Task: estimate the PBEsol result for tetragonal KMgYN2 in P-4m2, tetragonal.
Answer: conventional cell volume (Z = 1) 106.2 Å³